Na2ZrSO6 (space group No. 148) | MACE-MPA-0 (machine-learned potential) | unit cell volume (hexagonal axes) 321.3 Å³ | number of formula units Z 3 | volume per atom 10.71 Å³
rutile TaO2 (space group P42/mnm) | DFT (r2SCAN) | volume of the conventional unit cell (Z = 2) 70.26 Å³
LiCu2TaSeS3 (space group No. 8) | DFT (PBEsol) | volume of the conventional unit cell (16 atoms) 362.9 Å³ | volume per atom 22.68 Å³
Au2CdO4 (space group I41/a) | DFT (PBEsol) | unit cell volume (28 atoms) 353.5 Å³